When SrNb₃S₆ (No. 193) is calculated with r2SCAN meta-GGA, the energy above hull (E_hull) is 0.0 meV/atom, the atomization energy per atom is 5.48 eV per atom, the D(EF) is 0.39 per eV per atom, the unrenormalised electronic heat capacity coefficient is 9.1 mJ/(mol K²) and the crystal density is 4.16 g cm⁻³. We ran r2SCAN meta-GGA on Ag2MoO4 (Fd-3m) and found that its vibrational contribution to the entropy at 50 K is 44.8 J/(mol K), its vibrational contribution to the entropy at 100 K is 95.9 J/(mol K), its vibrational contribution to the entropy at 200 K is 172.9 J/(mol K), its vibrational contribution to the entropy at 298 K is 226.8 J/(mol K), its vibrational contribution to the entropy at 600 K is 334.6 J/(mol K) and its vibrational contribution to the entropy at 1000 K is 420.0 J/(mol K). Experiment gives it a standard entropy of 51 cal/(mol K) (298 K). We ran r2SCAN+rVV10 on V₅Te₈ (No. 12) and found that its energy above hull (E_hull) is 17 meV/atom, its atomization energy per atom is 3.99 eV per atom, its D(EF) is 0.39 per eV per atom, its unrenormalised electronic heat capacity coefficient is 12.0 mJ/(mol K²), its crystal density is 6.57 g cm⁻³ and its ΔHf (incl. SOC) is -0.551 eV per atom. When AuSb₄ (No. 14) is calculated with r2SCAN+rVV10, the energy above hull (E_hull) is 80 meV/atom, the atomization energy per atom is 2.95 eV per atom, the D(EF) is 0.37 per eV per atom, the unrenormalised electronic heat capacity coefficient is 4.35 mJ/(mol K²), the crystal density is 8.01 g cm⁻³ and the ΔHf (incl. SOC) is 0.046 eV per atom. When Co3Al2B2 (Cmmm) is calculated with r2SCAN, harmonic, at constant volume, the lattice specific heat at 298 K in the harmonic approximation (r2SCAN) is 136.5 J/(mol K). When NbCo₆Ti₅ (No. 65) is calculated with PBEsol+DMFT, the Sommerfeld coefficient is 68.81 mJ/(mol K²). We ran r2SCAN meta-GGA on La6Ni2N (P21/c) and found that its energy above hull (E_hull) is 15 meV/atom, its atomization energy per atom is 4.67 eV per atom, its D(EF) is 0.80 per eV per atom, its unrenormalised electronic heat capacity coefficient is 16.92 mJ/(mol K²) and its crystal density is 6.58 g cm⁻³. When La₉ScIn₂ (No. 123) is calculated with r2SCAN meta-GGA, the energy above hull (E_hull) is 30 meV/atom, the atomization energy per atom is 3.91 eV per atom, the D(EF) is 1.03 per eV per atom, the unrenormalised electronic heat capacity coefficient is 29.2 mJ/(mol K²) and the crystal density is 6.36 g cm⁻³. When Fe₄Rh₅Au (No. 123) is calculated with r2SCAN meta-GGA, the energy above hull (E_hull) is 1 meV/atom, the atomization energy per atom is 5.12 eV per atom, the D(EF) is 0.47 per eV per atom, the unrenormalised electronic heat capacity coefficient is 11.0 mJ/(mol K²), the crystal density is 11.14 g cm⁻³ and the ΔHf (incl. SOC) is -0.188 eV per atom. When ZrVFe₃Co (No. 160) is calculated with PBEsol+DMFT, the Sommerfeld coefficient is 39.876 mJ/(mol K²). We ran r2SCAN meta-GGA on VRh₆Pt (No. 123) and found that its energy above hull (E_hull) is 41 meV/atom, its atomization energy per atom is 5.58 eV per atom, its D(EF) is 1.05 per eV per atom, its unrenormalised electronic heat capacity coefficient is 19.84 mJ/(mol K²), its crystal density is 13 g cm⁻³ and its ΔHf (incl. SOC) is -0.213 eV per atom. We ran r2SCAN meta-GGA on BaRh₂In₂ (No. 139) and found that its energy above hull (E_hull) is 36 meV/atom, its atomization energy per atom is 4.03 eV per atom, its D(EF) is 0.24 per eV per atom, its unrenormalised electronic heat capacity coefficient is 2.80 mJ/(mol K²) and its crystal density is 7.90 g cm⁻³. When Mo₄Ru (No. 12) is calculated with r2SCAN meta-GGA, the energy above hull (E_hull) is 99 meV/atom, the atomization energy per atom is 5.68 eV per atom, the D(EF) is 0.62 per eV per atom, the unrenormalised electronic heat capacity coefficient is 7.30 mJ/(mol K²) and the crystal density is 10.55 g cm⁻³. We ran r2SCAN meta-GGA on Co₂MnS₄ (No. 74) and found that its energy above hull (E_hull) is 35 meV/atom, its atomization energy per atom is 4.15 eV per atom, its D(EF) is 0.27 per eV per atom, its unrenormalised electronic heat capacity coefficient is 4.55 mJ/(mol K²) and its crystal density is 4.47 g cm⁻³. We ran r2SCAN meta-GGA on BaPd4B (P6/mmm) and found that its energy above hull (E_hull) is 12 meV/atom, its atomization energy per atom is 4.62 eV per atom, its D(EF) is 0.26 per eV per atom, its unrenormalised electronic heat capacity coefficient is 3.60 mJ/(mol K²) and its crystal density is 9.17 g cm⁻³. When Sc₈GeP₃Te₄ (No. 166) is calculated with r2SCAN meta-GGA, the energy above hull (E_hull) is 31 meV/atom, the atomization energy per atom is 4.94 eV per atom, the D(EF) is 0.40 per eV per atom, the unrenormalised electronic heat capacity coefficient is 15.2 mJ/(mol K²), the crystal density is 4.83 g cm⁻³ and the ΔHf (incl. SOC) is -1.477 eV per atom. We ran r2SCAN+U on Ba3LaFe2O9 (P-3m1) and found that its energy above hull (E_hull) is 76 meV/atom, its D(EF) is 0.17 per eV per atom, its unrenormalised electronic heat capacity coefficient is 6.0 mJ/(mol K²) and its crystal density is 6.30 g cm⁻³. We ran r2SCAN meta-GGA on L21-Ni₂TiAl and found that its heat capacity Cp at 300 K is 94.8 J/(mol K), its specific heat capacity at 300 K is 0.494 kJ/(kg K) and its electronic heat capacity is 2.4 J/(mol K). When ScTiN₂ (No. 166) is calculated with r2SCAN meta-GGA, the energy above hull (E_hull) is 0.0 meV/atom, the atomization energy per atom is 6.64 eV per atom, the D(EF) is 0.32 per eV per atom, the unrenormalised electronic heat capacity coefficient is 3.08 mJ/(mol K²) and the crystal density is 4.87 g cm⁻³. When a (10-10) slab of FeB₂ (thickness ≈ 10 Å, Co substituted for the outermost Fe) is calculated with PBEsol+DMFT, the Sommerfeld coefficient is 5.700 mJ/(mol K²). We ran r2SCAN+rVV10 on Rb₂PtSe₂ (No. 71) and found that its vibrational contribution to the entropy at 50 K is 39.5 J/(mol K), its vibrational contribution to the entropy at 100 K is 95.5 J/(mol K), its vibrational contribution to the entropy at 200 K is 171.0 J/(mol K), its vibrational contribution to the entropy at 298 K is 218.5 J/(mol K), its vibrational contribution to the entropy at 600 K is 304.0 J/(mol K) and its vibrational contribution to the entropy at 1000 K is 367.5 J/(mol K). When glassy silicon barium germanium oxide (Ba/(Si+Ba+Ge) = 0.17, Ge/(Si+Ba+Ge) = 0.1) is calculated with r2SCAN+rVV10 (remark: a learned potential made the glass), the vibrational entropy S_vib at 300 K is 2.06 k_B per atom and the zero-point vibrational energy (ZPVE) is 94.1 meV/atom. When VFe₁₄Ge (No. 65) is calculated with r2SCAN meta-GGA, the energy above hull (E_hull) is 15 meV/atom, the atomization energy per atom is 4.67 eV per atom, the D(EF) is 0.56 per eV per atom, the unrenormalised electronic heat capacity coefficient is 21.0 mJ/(mol K²) and the crystal density is 7.89 g cm⁻³. We ran r2SCAN+rVV10 on Tl₂AgI₃ (No. 148) and found that its CV at 50 K is 117.6 J/(mol K), its CV at 100 K is 139.8 J/(mol K), its CV at 200 K is 147.0 J/(mol K), its CV at 298 K is 148.2 J/(mol K), its CV at 600 K is 149.4 J/(mol K) and its CV at 1000 K is 149.4 J/(mol K). We ran r2SCAN meta-GGA on ErHg₃ (No. 194) (remark: 4f levels left out) and found that its energy above hull (E_hull) is 0.0 meV/atom, its D(EF) is 0.44 per eV per atom, its unrenormalised electronic heat capacity coefficient is 4.12 mJ/(mol K²), its crystal density is 13.98 g cm⁻³ and its ΔHf (incl. SOC) is -0.423 eV per atom. When Ca₂LaRuO₆ (No. 2) is calculated with r2SCAN meta-GGA, the vibrational contribution to the entropy at 50 K is 14 J/(mol K), the vibrational contribution to the entropy at 100 K is 53 J/(mol K), the vibrational contribution to the entropy at 200 K is 140 J/(mol K), the vibrational contribution to the entropy at 298 K is 212 J/(mol K), the vibrational contribution to the entropy at 600 K is 367 J/(mol K) and the vibrational contribution to the entropy at 1000 K is 489 J/(mol K). When Nb₂WIrO₈ (No. 44) is calculated with PBEsol+DMFT, the Sommerfeld coefficient is 14.89 mJ/(mol K²). When Hf₂BiSb (No. 99) is calculated with r2SCAN meta-GGA, the energy above hull (E_hull) is 85 meV/atom, the atomization energy per atom is 4.75 eV per atom, the D(EF) is 0.58 per eV per atom, the unrenormalised electronic heat capacity coefficient is 5.48 mJ/(mol K²), the crystal density is 11.32 g cm⁻³ and the ΔHf (incl. SOC) is -0.360 eV per atom. When Ba₂CdS₃ (No. 62) is calculated with r2SCAN+rVV10, the CV at 50 K is 56.4 J/(mol K), the CV at 100 K is 102.6 J/(mol K), the CV at 200 K is 133.8 J/(mol K), the CV at 298 K is 142.2 J/(mol K), the CV at 600 K is 147.6 J/(mol K) and the CV at 1000 K is 148.8 J/(mol K). We ran r2SCAN meta-GGA on Pd₁₂GaSn₃ (No. 123) and found that its energy above hull (E_hull) is 20 meV/atom, its atomization energy per atom is 4.35 eV per atom, its D(EF) is 0.59 per eV per atom, its unrenormalised electronic heat capacity coefficient is 22.2 mJ/(mol K²), its crystal density is 11.27 g cm⁻³ and its ΔHf (incl. SOC) is -0.478 eV per atom. We ran r2SCAN meta-GGA on BaSr₅Pt₃ (No. 10) and found that its energy above hull (E_hull) is 11 meV/atom, its atomization energy per atom is 3.82 eV per atom, its D(EF) is 0.30 per eV per atom, its unrenormalised electronic heat capacity coefficient is 6.39 mJ/(mol K²), its crystal density is 5.54 g cm⁻³ and its ΔHf (incl. SOC) is -0.653 eV per atom. When C15 NbCo2 (Fd-3m) is calculated with PBEsol+DMFT, the Sommerfeld coefficient is 14.616 mJ/(mol K²). When it is measured, the Sommerfeld coefficient is 18.9 mJ/(mol K²) (MgCu2 type).